Calculated properties

r²SCAN+rVV10 gives LaCu3Sb2 (lanthanum copper antimonide) in P2_1/m, monoclinic a volume of the conventional unit cell of 243.6 Å³, a number of atoms in the cell of 12 and a volume per atom of 20.30 Å³.
r2SCAN meta-GGA predicts that NaSeO3 in P21/m has a volume of the conventional unit cell (Z = 4) of 321.4 Å³ and a volume per atom of 16.07 Å³.
DFT (PBE) gives In2AlGaP3As in Pm, monoclinic a volume of the conventional unit cell of 388.4 Å³ and a number of formula units Z of 2.
DFT (PBEsol) predicts that Y6N5F in C2/m has a volume of the conventional unit cell of 343.9 Å³ and a number of formula units Z of 2.
HSE06 hybrid DFT predicts that WNb10 intermetallic in C2/m, monoclinic has a volume of the conventional unit cell of 387.5 Å³ and a number of formula units Z of 2.
SevenNet-0 (machine-learned potential) predicts that AlNi intermetallic in Cmmm, orthorhombic has a volume of the conventional unit cell (12 atoms) of 168.4 Å³.
r2SCAN meta-GGA gives PtCdGa in P4/nmm a volume of the conventional unit cell of 116.7 Å³ and a number of atoms in the cell of 6.
r2SCAN meta-GGA predicts that Sr3Sc2HfO9 (strontium scandium hafnium oxide) in P-3m1, trigonal has a volume of the conventional unit cell (Z = 1) of 208.8 Å³.
DFT-LDA predicts that TaPbSe2 (tantalum lead selenide) in P-6m2, hexagonal has a volume of the conventional unit cell of 92.70 Å³, a number of atoms in the cell of 4 and a volume per atom of 23.18 Å³.
GFN1-xTB (tight binding) gives WTi2SnS8 (tungsten titanium tin sulfide) in C2/m, monoclinic a volume of the conventional unit cell of 445.9 Å³ and a number of formula units Z of 2.
r2SCAN meta-GGA predicts that Zn2GeSeS3 in Cm, monoclinic has a volume of the conventional unit cell of 308.7 Å³ and a number of formula units Z of 2.
DFT-LDA predicts that LiBiH6 (lithium bismuth hydride) in P312, trigonal has a volume of the conventional unit cell of 75.89 Å³ and a number of atoms in the cell of 8.
HSE06+D3 gives Mg4Cl3FAt4 in I-42m a volume of the conventional unit cell of 666.4 Å³ and a number of formula units Z of 2.
r²SCAN+rVV10 gives Sn2OF5 in C2/m, monoclinic a volume of the conventional unit cell of 448.6 Å³, a number of formula units Z of 4 and a volume per atom of 14.02 Å³.
SevenNet-l3i5 (machine-learned potential) predicts that Nb2Ag intermetallic in P4/nmm, tetragonal has a volume of the conventional unit cell (Z = 2) of 109.9 Å³.
PET-MAD-S 1.6 (machine-learned potential) gives Zr3Al intermetallic in Pmmn, orthorhombic a volume of the conventional unit cell (8 atoms) of 170.0 Å³.
DFT (PBEsol) gives rock-salt rubidium chloride a volume of the conventional unit cell of 280.2 Å³, a number of formula units Z of 4 and a volume per atom of 35.03 Å³.
WC gives MoNi2Al intermetallic in P6_3/mmc, hexagonal a volume of the conventional unit cell of 102.4 Å³, a number of formula units Z of 2 and a volume per atom of 12.80 Å³.
DFT (PBEsol) gives inverse perovskite Ti3InN a volume of the conventional unit cell of 71.51 Å³ and a number of atoms in the cell of 5.
rev-vdW-DF2 gives AlB7Sb8 in Pmm2, orthorhombic a volume of the conventional unit cell (Z = 1) of 382.5 Å³ and a volume per atom of 23.91 Å³.
DFT (PBEsol) predicts that TaIr2Cu intermetallic in Immm, orthorhombic has a volume of the conventional unit cell of 114.0 Å³, a number of atoms in the cell of 8 and a volume per atom of 14.26 Å³.
r²SCAN+D3(BJ) predicts that hafnium trisulfide in P2_1/m, monoclinic has a volume of the conventional unit cell of 161.8 Å³, a number of formula units Z of 2 and a volume per atom of 20.23 Å³.
r²SCAN+rVV10 gives Sr5P2O2 in P4/mmm a volume of the conventional unit cell of 222.2 Å³ and a number of formula units Z of 1.
DFT (PBEsol) gives LiSr3CeMgCd4As7 in R3m, rhombohedral a volume of the conventional unit cell (hexagonal axes) of 1261 Å³ and a number of atoms in the cell of 51.